DFT results

We ran r2SCAN+rVV10 with HSE06 band edges on a nitrogen-on-bromine antisite defect in thorium nitride bromide (P4/nmm) (in the growth that favours it most) (remark: further charges may be stable) and found that its formation energy in the +1 charge state with the Fermi level at the valence band maximum is 1.32 eV, its formation energy in the 0 charge state with the Fermi level at the valence band maximum is 2.68 eV and its formation energy in the -1 charge state with the Fermi level at the valence band maximum is 5.30 eV.
When substitutional fluorine on the bromine site in indium tribromide (R3̄) (in the growth that favours it most) is calculated with r2SCAN+rVV10 with HSE06 band edges (remark: further charges may be stable), the formation energy in the 0 charge state with the Fermi level at the valence band maximum is 0.27 eV.
When Ag on Mg's site in AgMgVO4 (Pnma) (in equilibrium with the phases into which the crystal would decompose) is calculated with r2SCAN with HSE06 band edges, the formation energy in the 0 charge state with the Fermi level at the valence band maximum is 0.55 eV and the formation energy in the -1 charge state with the Fermi level at the valence band maximum is 1.82 eV.
We ran r2SCAN with HSE06 band edges on Cr on Sc's site in ScGeSbO6 (P42nm) (in the growth that favours it most) (remark: further charges may be stable; Its formation energy is below zero at every Fermi level, so either the crystal takes up this defect in bulk, or a competing phase that would limit it isn't listed) and found that its formation energy in the +3 charge state with the Fermi level at the valence band maximum is -1.71 eV, its formation energy in the +2 charge state with the Fermi level at the valence band maximum is -2.16 eV, its formation energy in the +1 charge state with the Fermi level at the valence band maximum is -1.66 eV and its formation energy in the 0 charge state with the Fermi level at the valence band maximum is -0.31 eV.
We ran r2SCAN with HSE06 band edges on substitutional nitrogen on the oxygen site in corundum-type indium sesquioxide (in the growth that favours it most) and found that its formation energy in the +3 charge state with the Fermi level at the valence band maximum is -0.83 eV, its formation energy in the +2 charge state with the Fermi level at the valence band maximum is 0.29 eV, its formation energy in the 0 charge state with the Fermi level at the valence band maximum is 2.91 eV and its formation energy in the -1 charge state with the Fermi level at the valence band maximum is 5.16 eV.
When a tellurium vacancy in defect chalcopyrite zinc gallium telluride (I4̄) (in the growth that favours it most) is calculated with r2SCAN+rVV10 with HSE06 band edges, the formation energy in the +2 charge state with the Fermi level at the valence band maximum is 1.41 eV, the formation energy in the +1 charge state with the Fermi level at the valence band maximum is 1.99 eV, the formation energy in the 0 charge state with the Fermi level at the valence band maximum is 1.98 eV, the formation energy in the -1 charge state with the Fermi level at the valence band maximum is 3.26 eV and the formation energy in the -2 charge state with the Fermi level at the valence band maximum is 4.70 eV.
We ran r2SCAN with HSE06 band edges on a barium-on-magnesium antisite defect in BaMgAsF (P4/nmm) (in the growth that favours it most) and found that its formation energy in the 0 charge state with the Fermi level at the valence band maximum is 2.65 eV, its formation energy in the -1 charge state with the Fermi level at the valence band maximum is 5.17 eV and its formation energy in the -2 charge state with the Fermi level at the valence band maximum is 7.94 eV.
When substitutional silicon on the arsenic site in barium hexafluoroarsenate (P1) (site 1a at 0.9 0.67 0.74, in the growth that favours it most) is calculated with r2SCAN+rVV10 with HSE06 band edges (remark: further charges may be stable), the formation energy in the 0 charge state with the Fermi level at the valence band maximum is 0.35 eV and the formation energy in the -1 charge state with the Fermi level at the valence band maximum is 4.73 eV.
When substitutional chromium on the tin site in pabstite (BaSnSi₃O₉) (in the growth that favours it most) is calculated with r2SCAN with HSE06 band edges, the formation energy in the -1 charge state with the Fermi level at the valence band maximum is 3.29 eV.
When substitutional indium on the silicon site in hexagonal tungsten silicide (in the growth that favours it most) is calculated with r2SCAN with HSE06 band edges, the formation energy in the 0 charge state with the Fermi level at the valence band maximum is 1.85 eV and the formation energy in the -1 charge state with the Fermi level at the valence band maximum is 1.86 eV.
When N on Te's site in YAgTe2 (P-421m) (in the growth that favours it most) is calculated with r2SCAN+rVV10 with HSE06 band edges, the formation energy in the 0 charge state with the Fermi level at the valence band maximum is 2.47 eV and the formation energy in the -1 charge state with the Fermi level at the valence band maximum is 2.49 eV.
When an actinium vacancy in actinium(III) chloride (P6₃/m) (in the growth that favours it most) is calculated with r2SCAN+rVV10 with HSE06 band edges (remark: further charges may be stable), the formation energy in the -3 charge state with the Fermi level at the valence band maximum is 11.24 eV.
When substitutional nitrogen on the oxygen site in cubic barium metastannate (in the growth that favours it most) is calculated with r2SCAN with HSE06 band edges, the formation energy in the +1 charge state with the Fermi level at the valence band maximum is 1.58 eV, the formation energy in the 0 charge state with the Fermi level at the valence band maximum is 2.91 eV and the formation energy in the -1 charge state with the Fermi level at the valence band maximum is 5.22 eV.
We ran r2SCAN with HSE06 band edges on a magnesium-on-bismuth antisite defect in magnesium bismuthate (P4₂/mnm) (in equilibrium with the phases into which the crystal would decompose) (remark: further charges may be stable) and found that its formation energy in the -2 charge state with the Fermi level at the valence band maximum is 6.33 eV and its formation energy in the -3 charge state with the Fermi level at the valence band maximum is 8.16 eV.
When substitutional vanadium on the bismuth site in tetragonal bismuthyl chloride (P4/nmm) (in the growth that favours it most) is calculated with r2SCAN+rVV10 with HSE06 band edges, the formation energy in the 0 charge state with the Fermi level at the valence band maximum is 1.34 eV and the formation energy in the -1 charge state with the Fermi level at the valence band maximum is 4.54 eV.
When substitutional boron on the oxygen site in B-tantalum(V) oxide (C2/c) (site 8f at 0.11 0.45 0.97, in the growth that favours it most) is calculated with r2SCAN with HSE06 band edges (remark: further charges may be stable), the formation energy in the -3 charge state with the Fermi level at the valence band maximum is 17.85 eV.
We ran r2SCAN with HSE06 band edges on interstitial hydrogen in BeZnSi₂P₄ (I4̄) (in the growth that favours it most) and found that its formation energy in the +1 charge state with the Fermi level at the valence band maximum is 0.79 eV and its formation energy in the -1 charge state with the Fermi level at the valence band maximum is 3.50 eV.
We ran r2SCAN+rVV10 with HSE06 band edges on substitutional manganese on the zinc site in CsErZnSe₃ (Cmcm) (in the growth that favours it most) and found that its formation energy in the -1 charge state with the Fermi level at the valence band maximum is 2.67 eV and its formation energy in the -2 charge state with the Fermi level at the valence band maximum is 6.01 eV.
We ran r2SCAN+rVV10 with HSE06 band edges on substitutional chlorine on the selenium site in AsSe₂ (C2) (site 4c at 0.17 0.79 0.85, in the growth that favours it most) and found that its formation energy in the +1 charge state with the Fermi level at the valence band maximum is 0.06 eV, its formation energy in the 0 charge state with the Fermi level at the valence band maximum is 1.04 eV and its formation energy in the -1 charge state with the Fermi level at the valence band maximum is 2.38 eV.
We ran r2SCAN+rVV10 with HSE06 band edges on an indium-on-silver antisite defect in ordered AgIn₀.₅Ga₀.₅Se₂ (I4̄) (site 2a at 0 0 0, in the growth that favours it most) (remark: further charges may be stable) and found that its formation energy in the +2 charge state with the Fermi level at the valence band maximum is -0.75 eV, its formation energy in the +1 charge state with the Fermi level at the valence band maximum is 0.39 eV and its formation energy in the 0 charge state with the Fermi level at the valence band maximum is 1.56 eV.
We ran r2SCAN+rVV10 with HSE06 band edges on a carbon vacancy in C₁₀H₁₀Na₂O₈S₂ (P2₁/c) (site 4e at 0.49 0.13 0.85, in equilibrium with the phases into which the crystal would decompose) and found that its formation energy in the +1 charge state with the Fermi level at the valence band maximum is 1.01 eV, its formation energy in the 0 charge state with the Fermi level at the valence band maximum is 0.14 eV and its formation energy in the -1 charge state with the Fermi level at the valence band maximum is 4.44 eV.
We ran r2SCAN with HSE06 band edges on a lanthanum-on-gallium antisite defect in NaLaGa₄S₈ (Fddd) (site 32h at 0.09 0.3 0.25, in the growth that favours it most) and found that its formation energy in the +2 charge state with the Fermi level at the valence band maximum is 0.78 eV, its formation energy in the +1 charge state with the Fermi level at the valence band maximum is 0.68 eV and its formation energy in the 0 charge state with the Fermi level at the valence band maximum is 1.75 eV.
When interstitial O in Al17O21N3 (P1) (in the growth that favours it most) is calculated with r2SCAN with HSE06 band edges (remark: further charges may be stable), the formation energy in the -1 charge state with the Fermi level at the valence band maximum is 9.72 eV and the formation energy in the -2 charge state with the Fermi level at the valence band maximum is 12.91 eV.
We ran r2SCAN with HSE06 band edges on interstitial hydrogen in Sr₂CuO₂Br (R3̄m) (in the growth that favours it most) and found that its formation energy in the +1 charge state with the Fermi level at the valence band maximum is -0.14 eV, its formation energy in the 0 charge state with the Fermi level at the valence band maximum is 1.86 eV and its formation energy in the -1 charge state with the Fermi level at the valence band maximum is 4.62 eV.
We ran r2SCAN+rVV10 with HSE06 band edges on S vacancy in Sr6SeS5 (C2/m) (site 4g at 0 0.33 0, in the growth that favours it most) (remark: further charges may be stable) and found that its formation energy in the +2 charge state with the Fermi level at the valence band maximum is -3.95 eV, its formation energy in the +1 charge state with the Fermi level at the valence band maximum is -2.38 eV and its formation energy in the 0 charge state with the Fermi level at the valence band maximum is 0.48 eV.
When substitutional arsenic on the sulfur site in Nb₂PS₁₀ (P2₁2₁2) (site 4c at 0.17 0.11 0.6, in the growth that favours it most) is calculated with r2SCAN+rVV10 with HSE06 band edges, the formation energy in the +1 charge state with the Fermi level at the valence band maximum is 1.07 eV, the formation energy in the 0 charge state with the Fermi level at the valence band maximum is 1.37 eV and the formation energy in the -1 charge state with the Fermi level at the valence band maximum is 2.60 eV.
When As vacancy in Cs3AsS4 (Pnma) (in the growth that favours it most) is calculated with r2SCAN+rVV10 with HSE06 band edges, the formation energy in the -3 charge state with the Fermi level at the valence band maximum is 10.34 eV.
When substitutional calcium on the lanthanum site in La₂MgZnTe₅ (Cmc2₁) (site 4a at 0 0.11 0, in the growth that favours it most) is calculated with r2SCAN+rVV10 with HSE06 band edges, the formation energy in the 0 charge state with the Fermi level at the valence band maximum is 1.10 eV and the formation energy in the -1 charge state with the Fermi level at the valence band maximum is 1.12 eV.
When a native indium interstitial in chalcopyrite copper indium selenide (I4̄2d) (in the growth that favours it most) is calculated with r2SCAN with HSE06 band edges (remark: further charges may be stable), the formation energy in the +2 charge state with the Fermi level at the valence band maximum is 1.53 eV, the formation energy in the +1 charge state with the Fermi level at the valence band maximum is 1.84 eV and the formation energy in the 0 charge state with the Fermi level at the valence band maximum is 2.59 eV.
When substitutional nitrogen on the oxygen site in BaPdTeO₆ (P312) (in equilibrium with the phases into which the crystal would decompose) is calculated with r2SCAN with HSE06 band edges, the formation energy in the 0 charge state with the Fermi level at the valence band maximum is 4.18 eV and the formation energy in the -1 charge state with the Fermi level at the valence band maximum is 6.74 eV.
We ran r2SCAN with HSE06 band edges on C on N's site in MgAl2SiN4 (I-42m) (in the growth that favours it most) and found that its formation energy in the +3 charge state with the Fermi level at the valence band maximum is 1.03 eV, its formation energy in the +2 charge state with the Fermi level at the valence band maximum is 0.72 eV, its formation energy in the +1 charge state with the Fermi level at the valence band maximum is 1.08 eV, its formation energy in the 0 charge state with the Fermi level at the valence band maximum is 1.94 eV and its formation energy in the -1 charge state with the Fermi level at the valence band maximum is 4.46 eV.
When substitutional lithium on the zinc site in nowackiite (Cu₆Zn₃As₄S₁₂) (in the growth that favours it most) is calculated with r2SCAN with HSE06 band edges, the formation energy in the 0 charge state with the Fermi level at the valence band maximum is 0.16 eV and the formation energy in the -1 charge state with the Fermi level at the valence band maximum is 0.23 eV.